| Compound | Space group | Case | Functional | Remark | Result | measured |
|---|---|---|---|---|---|---|
| tetragonal Cs2AuNb2Cl5 | I4/mmm, No. 139 | - | r2SCAN+rVV10 | - | magnetic moment 0.00 μB per atom | - |
| hexagonal SrHgSn | P63mc, No. 186 | - | r²SCAN | - | ρ 7.69 g/cc; cohesive energy Ec 2.48 eV per atom; density of states at the Fermi level 0.08 per eV per atom | - |
| tetragonal Ta4Co5As5 | I-4, No. 82 | - | mBJ | - | theoretical offset of the smallest direct gap above Eg from the modified Becke–Johnson (mBJ) potential 0.03 eV | - |
| orthorhombic indium oxide chloride(001) | Pmmn, No. 59 | against: CdTe | band alignment (HSE06, as a correction to r2SCAN+rVV10) | - | ΔEc relative to CdTe (HSE06) -0.65 eV; Ev(CdTe) − Ev at the HSE06 level 3.02 eV; minimum band offset relative to CdTe (HSE06) -0.65 eV | - |
| rhombohedral Fr2CsTe2 | R-3m, No. 166 | - | r2SCAN+rVV10, harmonic | - | frequency of the lowest-lying optic mode at the Brillouin-zone centre (r²SCAN, imaginary taken as negative) 18 cm-1; ω_max(Γ) (r2SCAN, no LO-TO splitting) 175 cm-1; ω_min at cell-doubling q-points (r2SCAN, negative if imaginary) 9 cm-1; max. imag. phonon freq. (r2SCAN, listed as negative, 0 if none) 0 cm-1; max. phonon freq. (r2SCAN) 175 cm-1; average phonon frequency ⟨ω⟩ calculated with r2SCAN 54 cm-1 | - |
| D022 niobium trialuminide | - | - | r²SCAN | - | ρ 4.59 g/cc; energy relative to competing phases -79 meV/atom; cohesive energy Ec 4.79 eV per atom; density of states at the Fermi level 0.13 per eV per atom | NbAl3 (DO22, I4/mmm): density = 4.5 g/cm³ (approximate) |
| tetragonal Li2Hg3 | P4/mbm, No. 127 | - | r2SCAN, for the best-conducting or the mean polarisation | - | lowest plasmon energy (best-conducting or mean polarization) 7.30 eV | - |
| SmPaN2 | R-3m | - | r²SCAN | 4f moments left out | magnetic moment 0.00 μB per atom | - |